DFT results

Mg₃Al₁₄O₂₄ (magnesium aluminum oxide) in Cm, F on the O site (F(O)), site 2a at 0.27 0 0.63 / r2SCAN with HSE06 band edges (remark: further charges may be stable) / number of unpaired spins in charge state +1: 0.00 / number of unpaired spins in charge state 0: 1
zinc-blende GaAs in F-43m, Ru on Ga's site / r2SCAN with HSE06 band edges / number of unpaired spins in charge state +1: 0.00 / number of unpaired spins in charge state 0: 1 / number of unpaired spins in charge state -1: 0.00
PdSeO₄ in C2/c, Cl on the O site (Cl(O)), site 8f at 0.02 0.23 0.08 / r2SCAN with HSE06 band edges / number of unpaired spins in charge state +1: 0.00 / number of unpaired spins in charge state 0: 1 / number of unpaired spins in charge state -1: 0.00
chalcostibite CuSbS₂, S on the Sb site (S(Sb)) / r2SCAN+rVV10 with HSE06 band edges / number of unpaired spins in charge state +1: 0.00 / number of unpaired spins in charge state 0: 1 / number of unpaired spins in charge state -1: 0.00
Ag₂InAlSe₄ (silver indium aluminum selenide) in I-4, In on the Ag site (In(Ag)), site 2a at 0 0 0 / r2SCAN+rVV10 with HSE06 band edges / number of unpaired spins in charge state +2: 0.00 / number of unpaired spins in charge state +1: 1 / number of unpaired spins in charge state 0: 0.00
Cd₃Te₂Se in Cc, Se on the Cd site (Se(Cd)), site 4a at 0.0 0.24 0.52 / r2SCAN+rVV10 with HSE06 band edges (remark: further charges may be stable) / number of unpaired spins in charge state +2: 0.00 / number of unpaired spins in charge state +1: 1 / number of unpaired spins in charge state 0: 0.00 / number of unpaired spins in charge state -2: 0.00
CaTiSiO5 in C2/c, Fe on Ti's site / r2SCAN with HSE06 band edges (remark: further charges may be stable) / number of unpaired spins in charge state +1: 3 / number of unpaired spins in charge state 0: 4 / number of unpaired spins in charge state -1: 5 / number of unpaired spins in charge state -2: 4
SnS₂ (tin sulfide) in R-3m, Nb on the Sn site (Nb(Sn)), site 6c at 0 0 0.44 / r2SCAN+rVV10 with HSE06 band edges / number of unpaired spins in charge state +1: 0.00 / number of unpaired spins in charge state 0: 1
Na₄CdU₃N₈ (sodium cadmium uranium nitride) in R-3m, Ni on the U site (Ni(U)) / r2SCAN with HSE06 band edges / number of unpaired spins in charge state +3: 3 / number of unpaired spins in charge state -1: 1 / number of unpaired spins in charge state -4: 2
C21H14BrClN2 in P-1, S on Cl's site / r2SCAN+rVV10 with HSE06 band edges (remark: Its formation energy is below zero at every Fermi level, so either the crystal takes up this defect in bulk, or a competing phase that would limit it isn't listed) / number of unpaired spins in charge state 0: 1 / number of unpaired spins in charge state -1: 0.00
Ba₂MgC₆O₆N₆ in R-3, K on the Ba site (K(Ba)) / r2SCAN with HSE06 band edges (remark: further charges may be stable) / number of unpaired spins in charge state 0: 1 / number of unpaired spins in charge state -1: 0.00
Y₂(CO₃)₃ in I2₁3, O vacancy defect (Vac(O)), site 12b at 0.48 0 0.25 / r2SCAN with HSE06 band edges / number of unpaired spins in charge state +2: 0.00 / number of unpaired spins in charge state +1: 1 / number of unpaired spins in charge state 0: 0.00 / number of unpaired spins in charge state -1: 1 / number of unpaired spins in charge state -2: 0.00